{"formula": "SrScGa₄", "sg": "P6/mmm", "xc": "r2SCAN", "mean Bader charge (Sr) [e]": 1.36, "mean Bader charge (Sc) [e]": 1.54, "mean Bader charge (Ga) [e]": -0.72}
{"formula": "Sr₂NiAgAs₄", "sg": "Amm2", "xc": "r2SCAN", "mean Bader charge (Sr) [e]": 1.44, "mean Bader charge (Ni) [e]": -0.01, "mean Bader charge (Ag) [e]": -0.16, "mean Bader charge (As) [e]": -0.68}
{"formula": "Hf2In5", "sg": "P4/mbm", "xc": "r2SCAN", "mean Bader charge (Hf) [e]": 1.00, "mean Bader charge (In) [e]": -0.40}
{"formula": "NaGaSiSe₄", "sg": "Cmcm", "xc": "r²SCAN+rVV10", "mean Bader charge (Na) [e]": 0.86, "mean Bader charge (Ga) [e]": 1.12, "mean Bader charge (Si) [e]": 2.27, "mean Bader charge (Se) [e]": -1.06}
{"formula": "Ba₃In₂Sb₄", "sg": "C2/c", "xc": "r²SCAN+rVV10", "mean Bader charge (Ba) [e]": 1.33, "mean Bader charge (In) [e]": 0.44, "mean Bader charge (Sb) [e]": -1.22}
{"formula": "YRhIrGe₂", "sg": "P4/nmm", "xc": "r2SCAN", "mean Bader charge (Y) [e]": 1.81, "mean Bader charge (Rh) [e]": -1.15, "mean Bader charge (Ir) [e]": -0.94, "mean Bader charge (Ge) [e]": 0.14}
{"formula": "Hf6PdBi2", "sg": "P-62m", "xc": "r2SCAN", "mean Bader charge (Hf) [e]": 0.94, "mean Bader charge (Pd) [e]": -2.32, "mean Bader charge (Bi) [e]": -1.67}
{"formula": "Y2Pd5Cu5", "sg": "Pmmm", "xc": "r2SCAN", "mean Bader charge (Y) [e]": 1.84, "mean Bader charge (Pd) [e]": -0.63, "mean Bader charge (Cu) [e]": -0.11}
{"formula": "K₂GeCl₄F₂", "sg": "C2/m", "xc": "r2SCAN", "mean Bader charge (K) [e]": 0.89, "mean Bader charge (Ge) [e]": 2.28, "mean Bader charge (Cl) [e]": -0.64, "mean Bader charge (F) [e]": -0.75}
{"formula": "WRh3Ga2", "sg": "P4/mmm", "xc": "r2SCAN", "mean Bader charge (W) [e]": 0.80, "mean Bader charge (Rh) [e]": -0.69, "mean Bader charge (Ga) [e]": 0.63}
{"formula": "Ca₄Sb₃", "sg": "I-43d", "xc": "r²SCAN+rVV10", "mean Bader charge (Ca) [e]": 1.38, "mean Bader charge (Sb) [e]": -1.84}
{"formula": "CuSc2(P2O7)2", "sg": "P21/c", "xc": "r²SCAN+U", "mean Bader charge (Cu) [e]": 1.29, "mean Bader charge (Sc) [e]": 2.23, "mean Bader charge (P) [e]": 3.90, "mean Bader charge (O) [e]": -1.53}